Simulation summary

C16H14N2O3S (space group P-1); r²SCAN+rVV10; average QTAIM charge of C: 0.10 e; average QTAIM charge of H: 0.13 e; average QTAIM charge of O: -1.33 e; average QTAIM charge of N: -1.32 e; average QTAIM charge of S: 3.20 e
hexagonal BaPd₆In₄ (space group P6̄m2); r2SCAN; worst-axis ρ_0λ: 20.9 ×10⁻¹⁶ Ω m²
hexagonal Zr₃Co₃Ge₃H₂ (space group P6̄2m); r2SCAN; number of electrons in occupied 4d states per Zr atom: 3.1; normalized first moment of the occupied Zr 4d projected density of states about E_F: -3.21 eV; number of electrons in occupied 3d states per Co atom: 7.9; normalized first moment of the occupied Co 3d projected density of states about E_F: -2.09 eV; number of electrons in occupied 4s states per Ge atom: 1.4; normalized first moment of the occupied Ge 4s projected density of states about E_F: -9.50 eV
Ti2NiIr (space group Fm-3m); r2SCAN; unscreened Drude plasma energy: 4.37 eV; lowest volume plasmon energy E_p: 12.53 eV; fraction of incident sunlight absorbed by an opaque specimen: 43 %; visible light transmittance of a 10 nm film: 28 %; average interband contribution to Im(ε) in the 800–2500 nm range: 44
skippenite (Bi₂TeSe₂) (space group R3̄m); r²SCAN+rVV10; density: 7.55 g/cm^3; decomposition energy ΔE_d (compound minus competing phases): 41 meV/atom; energy of cohesion: 2.95 eV per atom [experiment: density 7.94 g/cm³ (skippenite, calculated from X-ray cell)]
orthorhombic LaTiO₂N (space group I2₁2₁2₁); r²SCAN + spin-orbit coupling; n_i at 900 K: 1.7e+16 cm^-3
cubic ErCu₄Ag (space group F4̄3m); r2SCAN; ω_p: 3.83 eV; r.m.s. Fermi speed: 3.74 ×10⁵ m/s; λ × ρ_0: 14.6 ×10⁻¹⁶ Ω m²
orthorhombic Pd₆Cu₂Ag (space group Fmmm); r2SCAN; absorptive part of the interband relative permittivity at 0.5 eV: 53; absorptive part of the interband relative permittivity at 0.75 eV: 48; absorptive part of the interband relative permittivity at 1 eV: 39; absorptive part of the interband relative permittivity at 1.25 eV: 30; absorptive part of the interband relative permittivity at 1.5 eV: 23; absorptive part of the interband relative permittivity at 2 eV: 16
HfRh2Pd (space group P4/mmm); PET-OMAD-S (machine-learned potential); frequency of the lowest Γ-point optical mode (negative values denote imaginary frequencies): 129.1 cm^-1
Nb/SiGe (110); r2SCAN; specific interface energy γ_i: 0.0987 J m-2
orthorhombic SrFeF₅ (space group Immm); r²SCAN+U shifted to the HSE06 gap; threshold energy for direct absorption of 1 per micrometer: 5.83 eV; theoretical offset of the absorption onset above the band gap: 0.83 eV; threshold energy for direct absorption of 10 per micrometer: 6.27 eV; absorption coefficient at 589 nm from direct transitions: 0.00 per μm; photovoltaic efficiency limit of a 0.5 μm film from direct optical transitions: 0.0 %
Nb₄AlC₃ MAX phase; r2SCAN; absorptive part of the interband relative permittivity at 3 eV: 21; absorptive part of the interband relative permittivity at 5 eV: 11